Calculated properties

At the hybrid DFT (HSE06) level, H as an interstitial at the interface of TiN(111) on GaN(10-10) (3.03×10¹⁴ per cm²) (remark: a lone dopant may differ; an idealized interface; the same calculation in r2SCAN failed its lab check on Si and Ge) shows an electron Schottky barrier height shift, doped minus undoped of -0.10 eV.

At the DFT (r2SCAN) level, Ni₉VZn₂ (space group P4/mmm) shows an average net Bader charge per V atom of 1.17 e, an average net Bader charge per Ni atom of -0.20 e and an average net Bader charge per Zn atom of 0.31 e.